Calculated properties

* Rb2Mn3Br8 in R-3m: r²SCAN+U+rVV10 (remark: the magnetic order is undecided) net magnetic moment 15.00 μB/formula unit
* Ni₃Fe in P2/m: DFT (PBE) (remark: another spin order may be lower) total spin moment 4.56 μB per formula unit
* spinel nickel germanate: HSE06 hybrid DFT (remark: other calculations of this phase find no net moment) total magnetic moment 4.00 μB per formula unit
* Li₃Ni₃TiO₈ in C2/c: r2SCAN meta-GGA (remark: another spin order may be lower) total magnetic moment 3.0 μB/formula unit
* dolomite-type MnSn(BO₃)₂: r2SCAN meta-GGA total spin moment per formula unit 0.00 μB
* Mn4FeCo2Al in P4/nmm: r2SCAN meta-GGA total spin moment per formula unit 0.00 μB
* CoTaTe₂ in P2₁/c: optB88-vdW total magnetic moment per formula unit 0.00 μB
* CdF2 in P-3m1: r²SCAN+rVV10 magnetic moment per formula unit 0.00 μB
* Ni2B in I4/mcm: r2SCAN meta-GGA net moment per formula unit 0.00 μB
* LiAg₂TaTe₄ in P4̄2m: r²SCAN+rVV10 net magnetic moment 0.00 μB/formula unit
* LaScRu₂O₆ in R3: revTPSS (remark: another spin order may be lower) magnetic moment per formula unit 2.00 μB
* TiMnCo in Cmcm: r2SCAN meta-GGA total spin moment 3.19 μB per formula unit
* K₃Ga₃As₄O₁₂ in I4̄3d: r2SCAN meta-GGA total magnetic moment per formula unit 0.00 μ_B
* Li₂SnI₄ in R3̄m: r²SCAN+rVV10 net magnetic moment 0.00 μB per formula unit
* MnFe2Co in P-6m2: DFT (PBEsol) (remark: another spin order may be lower) total spin moment 1.37 μB/formula unit
* MnSnCl₆ in R3: r2SCAN meta-GGA (remark: another spin order may be lower) total magnetic moment 5.00 μB per formula unit